Calculated properties

crystal, space group, functional, remark, result
CdSrSiS4, #40, r2SCAN+rVV10, -, conventional cell volume (Z = 4) 662.5 Å³; volume per atom 23.66 Å³
Pd5Co3, #123, PET-OMat-S (machine-learned potential), -, conventional cell volume (Z = 1) 110.5 Å³
HfNb3, P-6m2, RPBE, -, conventional cell volume (Z = 1) 79.25 Å³
Al4Ga3Ca, #123, PET-OMat-S (machine-learned potential), -, conventional cell volume (Z = 1) 161.5 Å³
beryllium telluride (BeTe), #136, DFT-PBEsol, -, conventional cell volume (Z = 4) 185.1 Å³; volume per atom 23.14 Å³
NiTiO3, R3, DFT-PBEsol, doubtful: the cell isn't fully relaxed, conventional cell volume (hexagonal axes) 587.9 Å³; number of formula units Z 12; volume per atom 9.799 Å³
AgAl7, P2/m, DFT-r2SCAN, -, conventional cell volume 129.2 Å³; number of formula units Z 1
Sn3Si, #44, SOGGA, -, conventional cell volume 483.8 Å³; number of formula units Z 4
ordered CsLiCdSe1.5S0.5, #5, DFT-PBEsol, -, conventional cell volume 535.9 Å³; number of atoms in the cell 20
Sn2Ag5Hf, #25, vdW-DF-C09, -, conventional cell volume (Z = 1) 151.6 Å³; volume per atom 18.94 Å³
B3 zinc oxide, -, DFT-PBEsol, -, conventional cell volume (8 atoms) 94.77 Å³
TiWC2, #174, optB86b-vdW, -, conventional cell volume (Z = 3) 134.6 Å³
TaCrLiS3, #8, r2SCAN+rVV10, -, conventional cell volume (Z = 2) 188.6 Å³
barium bismuthate (BaBiO3), #2, DFT-PBEsol, -, conventional cell volume 163.7 Å³; number of formula units Z 2; volume per atom 16.37 Å³
In4AuCuSc6, #139, DFT-PBEsol, -, conventional cell volume 489.3 Å³; number of formula units Z 2
CuTcHf2Sb2, #115, DFT-PBE, -, conventional cell volume (6 atoms) 125.5 Å³
In5NiTi, #123, PET-OMat-S (machine-learned potential), -, conventional cell volume 147.2 Å³; number of atoms in the cell 7
Cs4Au2BiSb, Amm2, r2SCAN+rVV10, -, conventional cell volume 664.8 Å³; number of formula units Z 2
AuSbO2, R-3m, DFT-r2SCAN, -, conventional cell volume (hexagonal axes) 206.6 Å³; number of formula units Z 3; volume per atom 17.22 Å³
Fe2CaSiP, #107, MACE-MPA-0 (machine-learned potential), -, conventional cell volume (Z = 2) 148.4 Å³
CoMnGe, #186, DFT-r2SCAN, -, conventional cell volume (6 atoms) 77.16 Å³
Ba3V2O7, P21/m, DFT-r2SCAN, -, conventional cell volume 351.6 Å³; number of atoms in the cell 24
InGaO3, #148, DFT-PBE, -, conventional cell volume (hexagonal axes) 348.8 Å³; number of formula units Z 6
Ga2Al2Te3Se, P3m1, r2SCAN+rVV10, -, conventional cell volume 233.4 Å³; number of formula units Z 1; volume per atom 29.17 Å³